Q: What does PET-OMat-S+D3(BJ) (machine-learned potential) give for CdMg3SeTe3 [#38]?
A: The volume of the unit cell is 506.7 Å³ and the number of formula units Z is 2.

Task: estimate the LDA result for CuAuSn [I4/mmm].
Answer: volume of the unit cell (Z = 4) 207.6 Å³

Q: What does r²SCAN give for the nickel platinum aluminum germanide Ni2PtAl2Ge [#123]?
A: The unit cell volume is 77.28 Å³ and the number of formula units Z is 1.

Task: estimate the PBEsol result for Ti3MoSi4C8 [#160].
Answer: conventional cell volume (hexagonal axes, Z = 3) 553.6 Å³

Task: estimate the r²SCAN+rVV10 result for RuCl2F2 [#14].
Answer: cell volume V (10 atoms) 175.1 Å³

Task: estimate the PBEsol result for Cs4Ca4AsPSb2 [#42].
Answer: unit cell volume 1837 Å³ and number of formula units Z 4

Task: estimate the OFR2 result for the zirconium germanide ZrGe2 [#129].
Answer: volume of the conventional unit cell 112.6 Å³ and number of formula units Z 2

Task: estimate the HSE06 result for Pb5SSe3Te [#107].
Answer: unit cell volume 605.5 Å³ and number of formula units Z 2

Task: estimate the r²SCAN result for intermetallic Ti6IrNi [#200].
Answer: unit cell volume 122.3 Å³ and number of formula units Z 1

Task: estimate the r²SCAN result for ZnFe2S4 [Pc].
Answer: unit cell volume 292.3 Å³ and number of atoms in the cell 14

Task: estimate the HSEsol result for the radium strontium iodide RaSrI4 [#4].
Answer: unit-cell volume 540.4 Å³, number of atoms in the cell 12 and volume per atom 45.03 Å³

Q: What does PET-OMATPES (a learned potential that was trained on r²SCAN), at its own relaxed structure and not DFT's give for the gold chloride AuCl3 [#14]?
A: The unit-cell volume is 440.8 Å³, the number of atoms in the cell is 16 and the volume per atom is 27.55 Å³.

Task: estimate the LDA result for the potassium platinum selenide KPt2Se3 [#166].
Answer: unit-cell volume (hexagonal axes) 867.4 Å³, number of atoms in the cell 36 and volume per atom 24.09 Å³

Q: What does MACE-MPA-0 (machine-learned potential) give for Hf4CoIr3Sb4 [P-43m]?
A: The unit-cell volume is 246.1 Å³ and the number of formula units Z is 1.

Q: What does PBEsol give for In2Al4N3As3 [#156]?
A: The cell volume (Z = 1) is 213.7 Å³.

Task: estimate the r²SCAN result for the thorium niobium oxide ThNb3O9 [#11].
Answer: unit cell volume (Z = 2) 340.1 Å³